First-principles data

| crystal | symmetry | case | method | K_0 [GPa] |
|---|---|---|---|---|
| Cs2Sr2PBi | P4mm | - | SevenNet-l3i5 (machine-learned potential) | 17 |
| BaAu₂BiSb | #11 | - | PET-OMat-S (machine-learned potential) | 54 |
| SrMg₃SnN₄ | #8 | - | PET-OMat-S (machine-learned potential) | 94 |
| NiPS | P21/c | - | r2SCAN | 94 |
| ScTa₃C₄ | #65 | - | r2SCAN | 296 |
| HfTiAuCu | #99 | - | PET-OMat-S (machine-learned potential) | 133 |
| HfRhPdZn | #119 | - | r2SCAN | 183 |
| SbTeSe₃ | #11 | - | r2SCAN+rVV10 | 29 |
| Sn₂GeZnSe₄ | #6 | - | rVV10 | 24 |
| ScZr₂TiBi₂ | #107 | - | r2SCAN | 72 |
| ZnZr₂N | #166 | - | PBEsol | 136 |
| Rb2NaZnF6 | I4/mmm | on the lattice of K2NaZnF6 | PET-MAD-S 1.6 (machine-learned potential) | 62 |